DFT results

Formula	Space group	Method	Result
CuAu-ordered InGaP2	-	r2SCAN+rVV10	volume of the unit cell 90.68 Å³; number of formula units Z 1; volume per atom 22.67 Å³
SiSn	No. 8	DFT-r2SCAN	unit cell volume 540.2 Å³; number of formula units Z 10
hcp Sc	P63/mmc	DFT-PBE	conventional cell volume 49.27 Å³; number of atoms in the cell 2; volume per atom 24.64 Å³
L21 GdAg2In	-	DFT-r2SCAN	conventional cell volume 342.2 Å³; number of atoms in the cell 16
Pb2CoTaO6	No. 225	r2SCAN+U	conventional cell volume 480.4 Å³; number of formula units Z 4
CuZn4O5	No. 71	MACE-MPA-0 (machine-learned potential)	unit cell volume (Z = 2) 201.9 Å³
tetragonal BaTiO3	-	DFT-r2SCAN	unit cell volume 64.88 Å³; number of formula units Z 1; volume per atom 12.98 Å³
YLuH4S4Cl2	No. 6	AM05	cell volume (12 atoms) 214.8 Å³; volume per atom 17.90 Å³
MnPt4	No. 87	MACE-MPA-0 (machine-learned potential)	volume of the conventional unit cell (Z = 2) 153.4 Å³; volume per atom 15.34 Å³
Au2SnGeAs2	No. 1	MACE-MPA-0 (machine-learned potential)	unit cell volume 148.7 Å³; number of formula units Z 1
BeCdSn2Bi4	No. 82	DFT-PBEsol	cell volume (Z = 2) 539.3 Å³
CuCd2AlTe4	No. 121	DFT-r2SCAN	volume of the conventional unit cell (16 atoms) 497.1 Å³
Pd2AgAl	P4/mmm	LAK	volume of the conventional unit cell (Z = 1) 64.77 Å³
wurtzite LiBr	No. 186	DFT-PBEsol	conventional cell volume 98.01 Å³; number of atoms in the cell 4
La5PAs4	No. 71	PET-MAD-S 1.6 (machine-learned potential)	cell volume V 574.8 Å³; number of formula units Z 2; volume per atom 28.74 Å³
marcasite-type RuP2	Pnnm	DFT-r2SCAN	cell volume (Z = 2) 87.42 Å³; volume per atom 14.57 Å³
TaRuSi	No. 187	DFT-PBEsol	volume of the unit cell 43.57 Å³; number of atoms in the cell 3
Ca2In2S5	No. 164	r2SCAN+D3(BJ)	conventional cell volume 223.9 Å³; number of atoms in the cell 9
CuV8O20	No. 25	DFT-r2SCAN	conventional cell volume (Z = 1) 372.9 Å³; volume per atom 12.86 Å³
Sc3Ni2In4	No. 174	DFT-r2SCAN	volume of the conventional unit cell (Z = 1) 172.7 Å³
LiTb2Ni2	No. 127	DFT-r2SCAN	unit cell volume 196.3 Å³; number of atoms in the cell 10
D0a Cu3Ti	-	DFT-HSE06	cell volume V (Z = 2) 103.2 Å³
W2BC2	No. 44	optPBE-vdW	cell volume V (Z = 2) 95.85 Å³
Ca2AlVO6	Cc	DFT-r2SCAN	unit-cell volume (Z = 8) 830.4 Å³; volume per atom 10.38 Å³